First-principles data

AgZnBi (Cmcm) was studied in rev-vdW-DF2, where its cell volume V equals 268.4 Å³ and its number of atoms in the cell equals 12. Within rVV10, C8H4As2 (P2_1/c) is found to have a unit cell volume (Z = 2) of 406.2 Å³. Within DFT (PBEsol), Hf2ZrGeO8 (R3m) is found to have a volume of the unit cell (hexagonal axes, Z = 3) of 370.0 Å³. Within MS0, HfVSb (I4/mmm) is found to have a volume of the conventional unit cell of 226.1 Å³ and a number of atoms in the cell of 12. Within r2SCAN+rVV10, Th4O7 (Fd-3m) is found to have a unit-cell volume (88 atoms) of 1390 Å³. In3AsTe3 (Amm2) was studied in HSE06 hybrid DFT, where its conventional cell volume (14 atoms) equals 477.8 Å³. GdNiBi (F-43m) was studied in r2SCAN meta-GGA, where its unit cell volume (12 atoms) equals 273.6 Å³. ZnSiP2 (P-4m2) was studied in PET-MAD-S 1.6+D3(BJ) (machine-learned potential), where its unit-cell volume equals 74.40 Å³ and its number of atoms in the cell equals 4. Within HSE06+D3, Zn2H3(BF4) (Cm) is found to have a unit cell volume (20 atoms) of 236.4 Å³ and a volume per atom of 11.82 Å³. InAlPSb (P2221) was studied in PET-MAD-S 1.6 (machine-learned potential), where its unit cell volume equals 217.9 Å³ and its number of atoms in the cell equals 8. double perovskite Cs2AgInBr6 was studied in RPBE, where its unit cell volume equals 1480 Å³, its number of atoms in the cell equals 40 and its volume per atom equals 37.01 Å³. Within r2SCAN+rVV10, Sc2Ge2Te5 (P-3m1) is found to have a volume of the conventional unit cell of 257.4 Å³ and a number of atoms in the cell of 9. Ca3GeSe3S (P2_1) was studied in r2SCAN+rVV10, where its unit cell volume equals 399.2 Å³ and its number of atoms in the cell equals 16. Within r2SCAN meta-GGA, CaFeO3 (Pnma) is found to have a volume of the unit cell of 210.6 Å³, a number of formula units Z of 4 and a volume per atom of 10.53 Å³. PdSnF6 (R-3) was studied in HSE06 hybrid DFT, where its volume of the conventional unit cell (hexagonal axes, Z = 3) equals 372.7 Å³. Within DFT (PBEsol), Zr2GeSiO8 (I-4) is found to have a cell volume V of 243.5 Å³ and a number of formula units Z of 2. Mg5CdO6 (C2/m) was studied in DFT (PBE), where its unit cell volume equals 247.9 Å³ and its number of formula units Z equals 2. MgCd3Te4 (Pm-3m) was studied in r2SCAN meta-GGA, where its unit cell volume (8 atoms) equals 222.4 Å³ and its volume per atom equals 27.80 Å³. Within DFT (PBEsol), Hf2CrN (Immm) is found to have a unit cell volume (Z = 2) of 118.3 Å³. CuAsSe2 (Pnma) was studied in rVV10, where its volume of the conventional unit cell equals 374.0 Å³, its number of formula units Z equals 4 and its volume per atom equals 23.38 Å³. Within r2SCAN meta-GGA, LuRu2Sn (Fm-3m) is found to have a unit cell volume of 274.4 Å³ and a number of atoms in the cell of 16. GdAgO2 (P63/mmc) was studied in SevenNet-l3i5 (machine-learned potential), where its unit cell volume (8 atoms) equals 141.9 Å³. Within r2SCAN meta-GGA, Nb3Mo5 (Cmmm) is found to have a conventional cell volume of 262.7 Å³ and a number of formula units Z of 2. Within DFT-LDA, rhombohedral BiAlO3 (R3c) is found to have a unit cell volume (hexagonal axes) of 324.5 Å³, a number of formula units Z of 6 and a volume per atom of 10.82 Å³. BaLaNbO5 (P21/c) was studied in r2SCAN meta-GGA, where its unit cell volume (32 atoms) equals 499.2 Å³. Hf3Se4Te2 (C2/m) was studied in HSE06+D3(BJ), where its conventional cell volume equals 459.0 Å³ and its number of formula units Z equals 2. W2IrCu (Fmmm) was studied in DFT (PBEsol), where its volume of the conventional unit cell (Z = 4) equals 227.2 Å³. CoTe (P6_3/mmc) was studied in r2SCAN meta-GGA, where its cell volume V equals 74.64 Å³, its number of formula units Z equals 2 and its volume per atom equals 18.66 Å³. Within SevenNet-0+D3(BJ) (machine-learned potential), Ba2LaNbO6 (C2/m) is found to have a volume of the unit cell (Z = 2) of 327.2 Å³. Within DFT (PBE), GeSi4C5 (P3m1) is found to have a unit-cell volume of 108.3 Å³ and a number of formula units Z of 1. Within DFT (PBE), Y2InN3 (Immm) is found to have a volume of the conventional unit cell (Z = 2) of 170.7 Å³. Cs3TaO8 (I-42m) was studied in r2SCAN meta-GGA, where its cell volume V equals 459.3 Å³ and its number of atoms in the cell equals 24.